Simulation summary

r²SCAN+rVV10 shifted to the HSE06 gap gives Ba1 Cu1 Pr1 Te3 (space group Cmcm, orthorhombic) a refractive index in the long-wavelength limit of 2.85, a high-frequency dielectric constant ε∞ of 8.13, a refractive index at 589 nm of 3.26, a static electronic birefringence of 0.112, a birefringence value (Δn) at λ = 589 nm of 0.287 and a photon energy at which the direct absorption coefficient reaches 1 μm⁻¹ of 1.73 eV.